Calculated properties

With HSE03, we obtain for monoclinic Au3Ba2O6Sr in C2/m (remark: doubtful: the run may have ended in a false, metastable or unconverged electronic or spin state) a N(E) within ~0.4 eV of E_F of 0.859 states/eV per atom and an excess enthalpy over a mechanical mixture of R-3m BaAuO2 and R-3m SrAuO2 of -0.651 meV atom⁻¹. With r²SCAN, we obtain for rhombohedral C3N4Zr7 in R-3m (-1.5% uniaxial deformation along [11-20]) a N(E) within ~0.4 eV of E_F of 0.257 states/eV per atom, an E_strain of 3.965 meV atom⁻¹ and an axial stress under uniaxial loading (tensile positive) of -6.593 GPa. Calculations on tetragonal Ge4Li3Rh8Zn in I4/mmm with r²SCAN yield a N(E) within ~0.4 eV of E_F of 0.252 states/eV per atom, a Hill shear modulus of 77.95 GPa, a VRH-averaged elastic modulus E of 200.6 GPa, a C11 of 289.3 GPa, a C12 of 127.0 GPa and a C13 of 91.16 GPa. Calculations on the point defect Sc_Hf (site 2 of 4) in rhombohedral C3Hf7 in R-3m (site fraction 1/28) with PBEsol yield a N(E) within ~0.4 eV of E_F of 0.598 states/eV per atom.